phonons alone in r2SCAN, at 300 K run on GaNb3C2 (space group P6_3/mmc, no. 194) finished: electronic mean free path ℓ at room temperature from r²SCAN, with any spin–orbit coupling correction included = 5.0 nm, resistivity due to phonon scattering at room temperature, calculated with the r2SCAN functional and any correction for spin-orbit interaction = 63.87 uOhm cm
phonons alone in r2SCAN, at 300 K run on Pd4ErCa3 (space group P4/mmm, no. 123) finished: electronic mean free path ℓ at room temperature from r²SCAN, with any spin–orbit coupling correction included = 19.7 nm, resistivity due to electron-phonon scattering at room temperature = 9.10 uOhm cm